Task: estimate the DFT-PBEsol result for Li5Pt4 (P-3m1).
Answer: net magnetic moment 0.00 μB/formula unit